DFT results

Electrons as charge carriers in USb$_2$O$_6$ [C2/m] was studied in HSE06 with spin–orbit coupling (remark: The electrons are so heavy that they may hop rather than move in bands, which the calculation assumes), where its Seebeck coefficient at 600 K and a carrier concentration of 1e+18 cm⁻³ equals -849 μV/K, its Seebeck coefficient at 600 K and a carrier concentration of 1e+19 cm⁻³ equals -650 μV/K, its Seebeck coefficient at 600 K and a carrier concentration of 1e+20 cm⁻³ equals -452 μV/K and its Seebeck coefficient at 600 K and a carrier concentration of 1e+21 cm⁻³ equals -250 μV/K.

Electrons as charge carriers in InSiTe$_3$ [P-31m] was studied in r²SCAN with spin–orbit coupling (remark: The undoped crystal's own electrons and holes change the coefficient by 10 μV/K or more up to 10¹⁸ per cm³ at 600 K and up to 10¹⁹ at 900 K, and the second set's often at heavier doping and lower temperature too. Those values hang on the gap, and on giving electrons and holes the same relaxation time. r2SCAN usually makes a gap too narrow. HSE06 gives these bands a gap of 0.81 eV), where its Seebeck coefficient at 600 K and a carrier concentration of 1e+18 cm⁻³ equals -517 μV/K, its Seebeck coefficient at 600 K and a carrier concentration of 1e+19 cm⁻³ equals -371 μV/K, its Seebeck coefficient at 600 K and a carrier concentration of 1e+20 cm⁻³ equals -186 μV/K and its Seebeck coefficient at 600 K and a carrier concentration of 1e+21 cm⁻³ equals -60 μV/K.